First-principles data

- ScNi2Ga3 (P6/mmm): r2SCAN Drude plasma frequency 4.85 eV, root-mean-square Fermi velocity 5.65 ×10⁵ m/s, λ × ρ0 12.7 ×10⁻¹⁶ Ω m², minimum plasma energy ħω_p 4.72 eV, largest intraband plasma frequency 5.10 eV, resistivity–mean free path product along the best axis 12.0 ×10⁻¹⁶ Ω m²
- CsHg2GaSe4 (I222), (001) surface, 13.7 Å film: SG4 (remark: doubtful: it includes the strain energy of another functional's geometry) surface energy γ 0.08 J/m2